r²SCAN with HSE06 band edges predicts that N at the O position in rhombohedral dysprosium oxyfluoride (remark: further charges may be stable) has a zero-phonon line energy E_ZPL for capture of an electron by the defect with charge 0 of 4.22 eV, a relaxation energy E_rel (electron capture, initial charge 0) of 1.22 eV, an average phonon energy for electron capture in charge state 0 of 45 meV, a Huang–Rhys factor (lower bound) for electron capture in the 0 charge state of 26.9, a classical nonradiative multiphonon (NMP) barrier for electron capture in charge state 0 of 1.83 eV and a PL band maximum ħω_max for radiative capture of a CBM electron in charge state 0 of 2.99 eV.
r²SCAN with HSE06 band edges predicts that a Mo interstitial in hexagonal MgMoN2 in P6_3/mmc has a ZPL (h⁺ capture at q = 0) of 0.65 eV, a relaxation energy for hole capture in charge state 0 of 0.17 eV, a mean phonon energy ħω for hole capture at q = 0 of 41 meV, a lower bound on the Huang–Rhys factor S for hole capture in charge state 0 of 4.1, a classical barrier for nonradiative hole capture in charge state 0 of 0.34 eV and a PL peak position for radiative hole capture by the 0 charge state of 0.48 eV.
HSE predicts that an As interstitial in cubic ordered Ga0.875Al0.125As in F-43m has a ZPL (h⁺ capture at q = 0) of 0.85 eV and a relaxation energy for hole capture in charge state 0 of 0.53 eV.
r²SCAN with HSE06 band edges predicts that Br on S's site in Ca2P2S6 in P21/c (site 4e at 0.38 0.01 0.76) has a ZPL (h⁺ capture at q = 0) of 2.22 eV, a relaxation energy for hole capture in charge state 0 of 0.95 eV, a mean phonon energy ħω for hole capture at q = 0 of 23 meV, a lower bound on the Huang–Rhys factor S for hole capture in charge state 0 of 41.4, a classical barrier for nonradiative hole capture in charge state 0 of 0.42 eV and a PL peak position for radiative hole capture by the 0 charge state of 1.27 eV.
r²SCAN with HSE06 band edges predicts that an O interstitial in orthorhombic SrSnO3 (strontium stannate) in Cmcm (remark: further charges may be stable) has a zero-phonon line energy E_ZPL for capture of an electron by the defect with charge +1 of 2.86 eV, a relaxation energy E_rel (electron capture, initial charge +1) of 0.85 eV, an average phonon energy for electron capture in charge state +1 of 62 meV, a Huang–Rhys factor (lower bound) for electron capture in the +1 charge state of 13.8, a classical nonradiative multiphonon (NMP) barrier for electron capture in charge state +1 of 1.19 eV and a PL band maximum ħω_max for radiative capture of a CBM electron in charge state +1 of 2.01 eV.
r²SCAN+rVV10 with HSE06 band edges gives a S interstitial in delta-germanium disulfide in I4_1/acd (remark: further charges may be stable) a zero-phonon line energy E_ZPL for capture of an electron by the defect with charge +1 of 2.77 eV, a relaxation energy E_rel (electron capture, initial charge +1) of 0.22 eV, an average phonon energy for electron capture in charge state +1 of 39 meV, a Huang–Rhys factor (lower bound) for electron capture in the +1 charge state of 5.7, a classical nonradiative multiphonon (NMP) barrier for electron capture in charge state +1 of 7.43 eV and a PL band maximum ħω_max for radiative capture of a CBM electron in charge state +1 of 2.55 eV.
r²SCAN with HSE06 band edges predicts that a S vacancy in orthorhombic Er2HfS5 in Pnma (8d: 0.1, 0.04, 0.66) (remark: further charges may be stable) has a ZPL (h⁺ capture at q = +1) of 1.70 eV and a mean phonon energy ħω for hole capture at q = +1 of 22 meV.
r²SCAN with HSE06 band edges predicts that Ge at the Zr position in monoclinic zirconia (remark: further charges may be stable) has a ZPL (h⁺ capture at q = -2) of 3.51 eV, a relaxation energy for hole capture in charge state -2 of 0.93 eV, a mean phonon energy ħω for hole capture at q = -2 of 66 meV, a lower bound on the Huang–Rhys factor S for hole capture in charge state -2 of 14.1, a classical barrier for nonradiative hole capture in charge state -2 of 1.79 eV and a PL peak position for radiative hole capture by the -2 charge state of 2.58 eV.
r²SCAN with HSE06 band edges predicts that a Mg-on-Si antisite defect in trigonal Mg2SiO4 (magnesium orthosilicate) in P-3m1 (remark: further charges may be stable) has a zero-phonon line energy E_ZPL for capture of an electron by the defect with charge -1 of 3.52 eV, a relaxation energy E_rel (electron capture, initial charge -1) of 1.29 eV, an average phonon energy for electron capture in charge state -1 of 63 meV, a Huang–Rhys factor (lower bound) for electron capture in the -1 charge state of 20.5, a classical nonradiative multiphonon (NMP) barrier for electron capture in charge state -1 of 0.98 eV and a PL band maximum ħω_max for radiative capture of a CBM electron in charge state -1 of 2.24 eV.
r²SCAN with HSE06 band edges predicts that a Se vacancy in cubic ordered ZnTe0.125Se0.875 in F-43m (24g (0.5, 0.25, 0.25)) (remark: further charges may be stable) has a zero-phonon line energy E_ZPL for capture of an electron by the defect with charge +1 of 1.49 eV, a relaxation energy E_rel (electron capture, initial charge +1) of 1.11 eV, an average phonon energy for electron capture in charge state +1 of 13 meV, a Huang–Rhys factor (lower bound) for electron capture in the +1 charge state of 86.8 and a classical nonradiative multiphonon (NMP) barrier for electron capture in charge state +1 of 0.03 eV.
r²SCAN with HSE06 band edges gives Se on B's site in Cs3B6H12Se4Br in P63mc (site 6c at 0.23 0.77 0.37) a zero-phonon line energy E_ZPL for capture of an electron by the defect with charge 0 of 3.23 eV, a relaxation energy E_rel (electron capture, initial charge 0) of 1.49 eV, a PL band maximum ħω_max for radiative capture of a CBM electron in charge state 0 of 1.74 eV and a full width at half maximum of the emission band at room temperature for electron capture at charge 0 of 0.76 eV.
r²SCAN+rVV10 with HSE06 band edges gives Te on Sb's site in Sb4Se3S3 in Pmc21 (site 2b at 0.5 0.21 0.62) a ZPL (h⁺ capture at q = -1) of 0.84 eV and a classical barrier for nonradiative hole capture in charge state -1 of 0.02 eV.
r²SCAN with HSE06 band edges gives Eu at the K position in rhombohedral K2Sn(NH2)6 in R-3 (remark: further charges may be stable) a zero-phonon line energy E_ZPL for capture of an electron by the defect with charge +2 of 2.93 eV, a relaxation energy E_rel (electron capture, initial charge +2) of 0.67 eV, an average phonon energy for electron capture in charge state +2 of 46 meV, a Huang–Rhys factor (lower bound) for electron capture in the +2 charge state of 14.7, a classical nonradiative multiphonon (NMP) barrier for electron capture in charge state +2 of 1.92 eV and a PL band maximum ħω_max for radiative capture of a CBM electron in charge state +2 of 2.26 eV.
r²SCAN with HSE06 band edges predicts that an O interstitial in ordered Hf0.5Zr0.5O2 in P2_1 has a zero-phonon line energy E_ZPL for capture of an electron by the defect with charge 0 of 3.14 eV and a classical nonradiative multiphonon (NMP) barrier for electron capture in charge state 0 of 0.01 eV.
r²SCAN with HSE06 band edges predicts that an As-on-Ga antisite defect in wurtzite gallium arsenide in P6_3mc (remark: further charges may be stable) has a zero-phonon line energy E_ZPL for capture of an electron by the defect with charge +1 of 0.75 eV, a relaxation energy E_rel (electron capture, initial charge +1) of 0.14 eV, an average phonon energy for electron capture in charge state +1 of 25 meV, a Huang–Rhys factor (lower bound) for electron capture in the +1 charge state of 5.8, a classical nonradiative multiphonon (NMP) barrier for electron capture in charge state +1 of 0.63 eV and a PL band maximum ħω_max for radiative capture of a CBM electron in charge state +1 of 0.60 eV.
r²SCAN with HSE06 band edges predicts that a Ga vacancy in triclinic Ag2CdZn3Ga2S8 in P1 (1a (0.49, 0.34, 1.0)) has a zero-phonon line energy E_ZPL for capture of an electron by the defect with charge 0 of 1.60 eV, a relaxation energy E_rel (electron capture, initial charge 0) of 0.19 eV, a PL band maximum ħω_max for radiative capture of a CBM electron in charge state 0 of 1.42 eV and a full width at half maximum of the emission band at room temperature for electron capture at charge 0 of 0.23 eV.
r²SCAN with HSE06 band edges gives Mg on Al's site in Al2O3 in Pna21 (site 4a at 0.18 0.66 0.01) (remark: further charges may be stable) a zero-phonon line energy E_ZPL for capture of an electron by the defect with charge 0 of 5.05 eV, a relaxation energy E_rel (electron capture, initial charge 0) of 1.45 eV, an average phonon energy for electron capture in charge state 0 of 75 meV, a Huang–Rhys factor (lower bound) for electron capture in the 0 charge state of 19.4, a classical nonradiative multiphonon (NMP) barrier for electron capture in charge state 0 of 2.23 eV and a PL band maximum ħω_max for radiative capture of a CBM electron in charge state 0 of 3.60 eV.
r²SCAN+rVV10 with HSE06 band edges predicts that a H vacancy in paralaurionite (lead hydroxychloride) (remark: further charges may be stable) has a zero-phonon line energy E_ZPL for capture of an electron by the defect with charge 0 of 2.90 eV, a relaxation energy E_rel (electron capture, initial charge 0) of 1.04 eV, an average phonon energy for electron capture in charge state 0 of 27 meV, a Huang–Rhys factor (lower bound) for electron capture in the 0 charge state of 38.2, a classical nonradiative multiphonon (NMP) barrier for electron capture in charge state 0 of 0.82 eV and a PL band maximum ħω_max for radiative capture of a CBM electron in charge state 0 of 1.85 eV.
r²SCAN with HSE06 band edges gives Al at the Si position in triclinic La2Si2O7 (lanthanum disilicate) in P1 (1a (0.58, 0.44, 0.36)) a zero-phonon line energy E_ZPL for capture of an electron by the defect with charge 0 of 4.84 eV, a relaxation energy E_rel (electron capture, initial charge 0) of 1.23 eV, an average phonon energy for electron capture in charge state 0 of 66 meV, a Huang–Rhys factor (lower bound) for electron capture in the 0 charge state of 18.6, a classical nonradiative multiphonon (NMP) barrier for electron capture in charge state 0 of 2.64 eV and a PL band maximum ħω_max for radiative capture of a CBM electron in charge state 0 of 3.61 eV.
r²SCAN with HSE06 band edges predicts that Cl at the S position in tetragonal BiAl2S4 in P4/nnc (remark: further charges may be stable) has a ZPL (h⁺ capture at q = -1) of 2.45 eV, a relaxation energy for hole capture in charge state -1 of 1.23 eV, a mean phonon energy ħω for hole capture at q = -1 of 20 meV, a lower bound on the Huang–Rhys factor S for hole capture in charge state -1 of 61.5, a classical barrier for nonradiative hole capture in charge state -1 of 0.30 eV and a PL peak position for radiative hole capture by the -1 charge state of 1.22 eV.
r²SCAN+rVV10 with HSE06 band edges predicts that Fe on Ga's site in GaAl3Sb4 in P-43m has a zero-phonon line energy E_ZPL for capture of an electron by the defect with charge 0 of 0.60 eV, a relaxation energy E_rel (electron capture, initial charge 0) of 0.06 eV, a PL band maximum ħω_max for radiative capture of a CBM electron in charge state 0 of 0.54 eV and a full width at half maximum of the emission band at room temperature for electron capture at charge 0 of 0.13 eV.
r²SCAN with HSE06 band edges predicts that Li in an interstitial position in quartz-type gallium phosphate (remark: further charges may be stable) has a ZPL (h⁺ capture at q = 0) of 5.04 eV, a relaxation energy for hole capture in charge state 0 of 2.49 eV, a mean phonon energy ħω for hole capture at q = 0 of 53 meV, a lower bound on the Huang–Rhys factor S for hole capture in charge state 0 of 47.2, a classical barrier for nonradiative hole capture in charge state 0 of 0.65 eV and a PL peak position for radiative hole capture by the 0 charge state of 2.55 eV.
r²SCAN with HSE06 band edges gives a Pt interstitial in tetragonal PtS (platinum(II) sulfide) in P4_2/m (remark: further charges may be stable) a zero-phonon line energy E_ZPL for capture of an electron by the defect with charge +2 of 0.79 eV, a relaxation energy E_rel (electron capture, initial charge +2) of 0.11 eV, an average phonon energy for electron capture in charge state +2 of 21 meV, a Huang–Rhys factor (lower bound) for electron capture in the +2 charge state of 5.0, a classical nonradiative multiphonon (NMP) barrier for electron capture in charge state +2 of 1.08 eV and a PL band maximum ħω_max for radiative capture of a CBM electron in charge state +2 of 0.68 eV.
r²SCAN with HSE06 band edges gives Sm at the Ba position in orthorhombic Ba3HfF10 in Cmcm (Wyck. 4c, x/a = 0, y/b = 0.11, z/c = 0.25) (remark: further charges may be stable) a ZPL (h⁺ capture at q = 0) of 7.93 eV, a relaxation energy for hole capture in charge state 0 of 1.55 eV, a mean phonon energy ħω for hole capture at q = 0 of 42 meV, a lower bound on the Huang–Rhys factor S for hole capture in charge state 0 of 37.0, a classical barrier for nonradiative hole capture in charge state 0 of 6.53 eV and a PL peak position for radiative hole capture by the 0 charge state of 6.37 eV.